DFT results

Calculations on trigonal Cl1 Y5 [#164] with r²SCAN (remark: the magnetic order is undecided) yield a magnetic moment of 0.00 μB/formula unit.